DFT results

hybrid DFT (HSE06) predicts that HfWAs₄ in Cm, #8 has a calculated energy gap of 0.00 eV.

DFT (PBE) predicts that TiRu₂Al in P4/mmm, #123 has a calculated energy gap of 0.00 eV.